Sr3CaN2I2 (space group Cm) by r2SCAN+rVV10 shifted to the HSE06 gap -> direct-transition absorption onset at α = 1 × 10⁴ cm⁻¹ 3.02 eV, calculated blueshift of the absorption onset from the bandgap 0.05 eV, direct-transition absorption onset at α = 10 × 10⁴ cm⁻¹ 3.64 eV, 589 nm absorption coefficient due to k-conserving transitions 0.00 per μm, ideal solar cell efficiency for a 0.5 μm thick absorber with direct absorption only 4.3 %
K2Pt(NO2)4Cl2 (space group P21/c) by r2SCAN shifted to the HSE06 gap -> direct-transition absorption onset at α = 1 × 10⁴ cm⁻¹ 3.46 eV, calculated blueshift of the absorption onset from the bandgap 0.15 eV, direct-transition absorption onset at α = 10 × 10⁴ cm⁻¹ 3.53 eV, 589 nm absorption coefficient due to k-conserving transitions 0.00 per μm, ideal solar cell efficiency for a 0.5 μm thick absorber with direct absorption only 1.6 %
Ba3B6O11F2 (space group P21) by r2SCAN shifted to the HSE06 gap -> direct-transition absorption onset at α = 1 × 10⁴ cm⁻¹ 7.59 eV, calculated blueshift of the absorption onset from the bandgap 0.51 eV, direct-transition absorption onset at α = 10 × 10⁴ cm⁻¹ 8.41 eV, 589 nm absorption coefficient due to k-conserving transitions 0.00 per μm, ideal solar cell efficiency for a 0.5 μm thick absorber with direct absorption only 0.0 %
KH3Cl4 (space group R-3c) by r2SCAN shifted to the HSE06 gap -> direct-transition absorption onset at α = 1 × 10⁴ cm⁻¹ 7.12 eV, calculated blueshift of the absorption onset from the bandgap 0.05 eV, direct-transition absorption onset at α = 10 × 10⁴ cm⁻¹ 7.73 eV, 589 nm absorption coefficient due to k-conserving transitions 0.00 per μm, ideal solar cell efficiency for a 0.5 μm thick absorber with direct absorption only 0.0 %
Yb2WO6 (space group P2/c) by r2SCAN shifted to the HSE06 gap -> direct-transition absorption onset at α = 1 × 10⁴ cm⁻¹ 4.50 eV, calculated blueshift of the absorption onset from the bandgap 0.08 eV, direct-transition absorption onset at α = 10 × 10⁴ cm⁻¹ 4.64 eV, 589 nm absorption coefficient due to k-conserving transitions 0.00 per μm, ideal solar cell efficiency for a 0.5 μm thick absorber with direct absorption only 0.0 %
RbTaN2 (space group I-42d) by r2SCAN shifted to the HSE06 gap -> direct-transition absorption onset at α = 1 × 10⁴ cm⁻¹ 3.48 eV, calculated blueshift of the absorption onset from the bandgap 0.03 eV, direct-transition absorption onset at α = 10 × 10⁴ cm⁻¹ 3.77 eV, 589 nm absorption coefficient due to k-conserving transitions 0.00 per μm, ideal solar cell efficiency for a 0.5 μm thick absorber with direct absorption only 1.3 %
C21H21OP (space group R3) by r2SCAN+rVV10 shifted to the HSE06 gap -> direct-transition absorption onset at α = 1 × 10⁴ cm⁻¹ 5.14 eV, calculated blueshift of the absorption onset from the bandgap 0.12 eV, direct-transition absorption onset at α = 10 × 10⁴ cm⁻¹ 5.21 eV, 589 nm absorption coefficient due to k-conserving transitions 0.00 per μm, ideal solar cell efficiency for a 0.5 μm thick absorber with direct absorption only 0.0 %
Na3Ca2PaSe6 (space group C2/m) by r2SCAN+rVV10 shifted to the HSE06 gap -> direct-transition absorption onset at α = 1 × 10⁴ cm⁻¹ 3.05 eV, calculated blueshift of the absorption onset from the bandgap 0.10 eV, direct-transition absorption onset at α = 10 × 10⁴ cm⁻¹ 3.34 eV, 589 nm absorption coefficient due to k-conserving transitions 0.00 per μm, ideal solar cell efficiency for a 0.5 μm thick absorber with direct absorption only 3.6 %
FrSr(BH4)3 (space group P21212) by r2SCAN shifted to the HSE06 gap -> direct-transition absorption onset at α = 1 × 10⁴ cm⁻¹ 7.25 eV, calculated blueshift of the absorption onset from the bandgap 0.22 eV, direct-transition absorption onset at α = 10 × 10⁴ cm⁻¹ 7.55 eV, 589 nm absorption coefficient due to k-conserving transitions 0.00 per μm, ideal solar cell efficiency for a 0.5 μm thick absorber with direct absorption only 0.0 %
C5H11MnNO6 (space group Cc) by r2SCAN+U+rVV10 shifted to the HSE06 gap -> direct-transition absorption onset at α = 1 × 10⁴ cm⁻¹ 5.25 eV, calculated blueshift of the absorption onset from the bandgap 0.29 eV, direct-transition absorption onset at α = 10 × 10⁴ cm⁻¹ 6.70 eV, 589 nm absorption coefficient due to k-conserving transitions 0.00 per μm, ideal solar cell efficiency for a 0.5 μm thick absorber with direct absorption only 0.0 %
Rb2MnFe(CN)6 (space group R-3m) by r2SCAN shifted to the HSE06 gap -> direct-transition absorption onset at α = 1 × 10⁴ cm⁻¹ 5.81 eV, calculated blueshift of the absorption onset from the bandgap 0.90 eV, direct-transition absorption onset at α = 10 × 10⁴ cm⁻¹ 5.85 eV, 589 nm absorption coefficient due to k-conserving transitions 0.00 per μm, ideal solar cell efficiency for a 0.5 μm thick absorber with direct absorption only 0.0 %
Zn2P2S7 (space group C2) by r2SCAN shifted to the HSE06 gap -> direct-transition absorption onset at α = 1 × 10⁴ cm⁻¹ 3.69 eV, calculated blueshift of the absorption onset from the bandgap 0.28 eV, direct-transition absorption onset at α = 10 × 10⁴ cm⁻¹ 4.10 eV, 589 nm absorption coefficient due to k-conserving transitions 0.00 per μm, ideal solar cell efficiency for a 0.5 μm thick absorber with direct absorption only 0.6 %